DFT results

| crystal | space group | theory | result |
|---|---|---|---|
| Cu1 Ir2 Zn5 | I4/mmm, No. 139 | DFT-r2SCAN | ΔE_hull 39 meV atom⁻¹; cohesion energy 3.41 eV/atom; electronic density of states at the Fermi level N(E_F) 0.31 per eV per atom; unenhanced Sommerfeld coefficient γ 5.84 mJ/(mol K²); ρ 12.1 g/cm3; SOC-corrected formation energy -0.216 eV/atom |
| Ga2 In2 La1 | I4/mmm, No. 139 | DFT-r2SCAN | ΔE_hull 53 meV atom⁻¹; cohesion energy 3.36 eV/atom; electronic density of states at the Fermi level N(E_F) 0.40 per eV per atom; unenhanced Sommerfeld coefficient γ 4.75 mJ/(mol K²); ρ 7.12 g/cm3 |
| Ba3Sr3AgIn2 | P-62m | DFT-r2SCAN | ΔE_hull 99 meV atom⁻¹; cohesion energy 2.40 eV/atom; electronic density of states at the Fermi level N(E_F) 0.76 per eV per atom; unenhanced Sommerfeld coefficient γ 16.20 mJ/(mol K²); ρ 4.45 g/cm3 |
| Au1 Ga1 Pd2 Sc4 | R3̄m, No. 166 | DFT-r2SCAN | ΔE_hull 5 meV atom⁻¹; cohesion energy 4.66 eV/atom; electronic density of states at the Fermi level N(E_F) 0.62 per eV per atom; unenhanced Sommerfeld coefficient γ 11.60 mJ/(mol K²); ρ 7.38 g/cm3; SOC-corrected formation energy -0.845 eV/atom |
| Au6 Hf1 Zn1 | C2/m, No. 12 | DFT-r2SCAN | ΔE_hull 40 meV atom⁻¹; cohesion energy 3.84 eV/atom; electronic density of states at the Fermi level N(E_F) 0.30 per eV per atom; unenhanced Sommerfeld coefficient γ 5.60 mJ/(mol K²); ρ 17.06 g/cm3; SOC-corrected formation energy -0.314 eV/atom |
| Fe1 Hf1 O6 Sr2 | P4/mmm, No. 123 | r2SCAN+U | ΔE_hull 45 meV atom⁻¹; electronic density of states at the Fermi level N(E_F) 0.07 per eV per atom; unenhanced Sommerfeld coefficient γ 1.5 mJ/(mol K²); ρ 6.57 g/cm3; SOC-corrected formation energy -2.943 eV/atom |
| BaSr2In6 | P6/mmm | DFT-r2SCAN | ΔE_hull 77 meV atom⁻¹; cohesion energy 2.78 eV/atom; electronic density of states at the Fermi level N(E_F) 0.56 per eV per atom; unenhanced Sommerfeld coefficient γ 11.88 mJ/(mol K²); ρ 5.48 g/cm3 |
| La1 Sc4 | I4/m, No. 87 | DFT-r2SCAN | ΔE_hull 117 meV atom⁻¹; cohesion energy 3.89 eV/atom; electronic density of states at the Fermi level N(E_F) 1.52 per eV per atom; unenhanced Sommerfeld coefficient γ 17.90 mJ/(mol K²); ρ 3.91 g/cm3 |
| Ag2 Ca1 La1 | Fm3̄m, No. 225 | DFT-r2SCAN | ΔE_hull 0.0 meV atom⁻¹; cohesion energy 3.24 eV/atom; electronic density of states at the Fermi level N(E_F) 0.79 per eV per atom; unenhanced Sommerfeld coefficient γ 7.44 mJ/(mol K²); ρ 6.22 g/cm3 |
| Pt3 Si1 V12 | Pmmm, No. 47 | DFT-r2SCAN | ΔE_hull 0.0 meV atom⁻¹; cohesion energy 5.36 eV/atom; electronic density of states at the Fermi level N(E_F) 1.14 per eV per atom; unenhanced Sommerfeld coefficient γ 43.0 mJ/(mol K²); ρ 9.43 g/cm3; SOC-corrected formation energy -0.509 eV/atom |
| Ga1 Mg1 Rh2 | Fm3̄m, No. 225 | DFT-r2SCAN | ΔE_hull 0.0 meV atom⁻¹; cohesion energy 4.59 eV/atom; electronic density of states at the Fermi level N(E_F) 0.28 per eV per atom; unenhanced Sommerfeld coefficient γ 2.60 mJ/(mol K²); ρ 8.97 g/cm3 |
| HfCu4Be | R3m | DFT-r2SCAN | ΔE_hull 0.0 meV atom⁻¹; cohesion energy 4.47 eV/atom; electronic density of states at the Fermi level N(E_F) 0.07 per eV per atom; unenhanced Sommerfeld coefficient γ 0.96 mJ/(mol K²); ρ 9.86 g/cm3; SOC-corrected formation energy -0.184 eV/atom |
| La2 Mg1 Zn16 | R3m, No. 160 | DFT-r2SCAN | ΔE_hull 0.0 meV atom⁻¹; cohesion energy 2.04 eV/atom; electronic density of states at the Fermi level N(E_F) 0.22 per eV per atom; unenhanced Sommerfeld coefficient γ 9.7 mJ/(mol K²); ρ 7.11 g/cm3 |
| Cr2 Ni1 Rh9 | P4/mmm, No. 123 | DFT-r2SCAN | ΔE_hull 6 meV atom⁻¹; cohesion energy 5.15 eV/atom; electronic density of states at the Fermi level N(E_F) 0.91 per eV per atom; unenhanced Sommerfeld coefficient γ 25.8 mJ/(mol K²); ρ 11.24 g/cm3 |
| Mn2 O9 Sr3 Tc1 | P3̄m1, No. 164 | r2SCAN+U | ΔE_hull 11 meV atom⁻¹; electronic density of states at the Fermi level N(E_F) 0.29 per eV per atom; unenhanced Sommerfeld coefficient γ 10.2 mJ/(mol K²); ρ 5.75 g/cm3 |
| Ca1 Cu2 Pt3 | P6/mmm, No. 191 | DFT-r2SCAN | ΔE_hull 34 meV atom⁻¹; cohesion energy 5.05 eV/atom; electronic density of states at the Fermi level N(E_F) 0.46 per eV per atom; unenhanced Sommerfeld coefficient γ 6.60 mJ/(mol K²); ρ 12.32 g/cm3; SOC-corrected formation energy -0.545 eV/atom |